rev-vdW-DF2 predicts that Cr1 Mn1 V2 (#225) has a unit cell volume of 189.6 Å³ and a number of atoms in the cell of 16.
r2SCAN+rVV10 gives Ba2 Bi3 La4 N2 (#139) a unit-cell volume (22 atoms) of 700.5 Å³.
r2SCAN+rVV10 predicts that Ba3La2Ge2Se4 (R-3m) has a cell volume (hexagonal axes) of 1021 Å³ and a number of formula units Z of 3.
r2SCAN gives B2 Be1 O4 (#122) a cell volume of 183.4 Å³ and a number of atoms in the cell of 28.
PBEsol gives Mg1 Pt6 Ti1 (#123) a unit cell volume (8 atoms) of 118.6 Å³ and a volume per atom of 14.82 Å³.
r2SCAN gives Ag1 S1 Se1 Y1 (#4) a unit cell volume of 185.7 Å³, a number of atoms in the cell of 8 and a volume per atom of 23.21 Å³.
r2SCAN predicts that Ir1 O4 V1 (#65) has a conventional cell volume (Z = 2) of 122.9 Å³.
PBEsol gives Al1 Cd1 La1 Y1 (#216) a cell volume of 416.1 Å³, a number of formula units Z of 4 and a volume per atom of 26.01 Å³.
r2SCAN predicts that Ca3 O8 Ta2 (#88) has a volume of the conventional unit cell (104 atoms) of 1367 Å³.
r2SCAN+rVV10 gives Bi1 Sb1 Sn1 Te4 (#160) a cell volume (hexagonal axes, Z = 3) of 699.5 Å³.
r2SCAN gives Cu3 Hf1 O5 (#14) a volume of the unit cell of 792.0 Å³ and a number of atoms in the cell of 72.
r2SCANh predicts that F4 Pb1 (#139) has a unit cell volume (10 atoms) of 145.4 Å³.